First-principles data

We ran r2SCAN on Al2SnSe (#122) and found that its magnetic moment is 0.00 μB per formula unit.
We ran PBEsol on C15 TaCo2 (#227) and found that its magnetic moment is 0.70 μB per formula unit.
We ran LAK on Cr2Te3 (R-3) and found that its magnetic moment is 6.06 μB per formula unit.
When Mn2Ni4AuSi (#166) is calculated with optB88-vdW (remark: another spin order may be lower), the total spin moment is 7.68 μB/formula unit.
When LuAg4Zn2 (#139) is calculated with r2SCAN, the total spin moment is 0.00 μB/formula unit.
When Ga12P10Se2S (#4) is calculated with HSE06, the magnetic moment is 0.00 μB per formula unit.
We ran HSE06 on W10O3N15 (#8) and found that its net magnetic moment is 0.00 μB per formula unit.
When Pd3Se (#63) is calculated with r²SCAN+rVV10, the net magnetic moment is 0.00 μB/formula unit.